compound & space group & method & result \\
\hline
Al1 O4 Si1 Tl1 & P2$_1$/c, #14 & r2SCAN & unit cell volume 421.7 Å³; number of atoms in the cell 28 \\
B3 Hf6 Pb4 & P$\bar{3}$m1, #164 & r2SCAN & unit cell volume (Z = 1) 263.0 Å³ \\
ordered CdTe$_{0.5}$S$_{0.5}$ & Cm, #8 & LDA & unit cell volume (24 atoms) 686.5 Å³ \\
Al1 Hf4 Ni1 & P4/mcc, #124 & PET-OMat-S (machine-learned potential) & unit cell volume (Z = 2) 229.6 Å³; volume per atom 19.13 Å³ \\
La2 Lu1 O6 Rh1 & P2$_1$/c, #14 & r2SCAN & unit cell volume 269.4 Å³; number of atoms in the cell 20 \\
TiRuTe & F-43m & r2SCAN & unit cell volume 227.2 Å³; number of atoms in the cell 12 \\
Sb2SeCl & R-3m & r²SCAN+rVV10 & unit cell volume (hexagonal axes, 24 atoms) 719.0 Å³ \\
ordered PbI$_{1.5}$Br$_{0.5}$ & P$\bar{3}$m1, #164 & PBEsol & unit cell volume 204.5 Å³; number of atoms in the cell 6 \\
Ga1 Rh2 Ti1 & Fm$\bar{3}$m, #225 & LDA & unit cell volume (Z = 4) 217.7 Å³; volume per atom 13.61 Å³ \\
C$_6$H$_4$F$_8$N$_2$O$_6$ & P$\bar{1}$, #2 & HSE06+D3 & unit cell volume (Z = 1) 280.8 Å³; volume per atom 10.80 Å³ \\
HfRuCuSi2 & I-4m2 & PBEsol & unit cell volume 143.5 Å³; number of formula units Z 2 \\
Ba2CdB2O6 & R-3m & PBEsol & unit cell volume (hexagonal axes, 33 atoms) 441.2 Å³ \\